Calculations on NaCeSeS (R3m) with r²SCAN+rVV10 yield a volume of 26 Å^3/atom.